Calculated properties

According to r2SCAN+U, orthorhombic YCoB₂O₆ (P2₁2₁2₁) has a density of 4.91 g/cm³ and an energy above competing phases of 23 meV/atom.